DFT results

Formula & Symmetry & Theory & Cohesive energy in the random-phase approximation [eV atom⁻¹] & E$_f$ (RPA) [eV atom⁻¹] \\
\hline
Ni6Si2B & P-62m & the RPA on formation and cohesion (on r²SCAN's orbitals) & 4.82 & -0.37 \\
NbNi$_5$ & F-43m, no. 216 & the RPA on formation and cohesion (on r²SCAN's orbitals) & 4.87 & -0.167 \\
CaNi$_2$SiP & P4/nmm, no. 129 & the RPA on formation and cohesion (on r²SCAN's orbitals) & 4.29 & -0.71 \\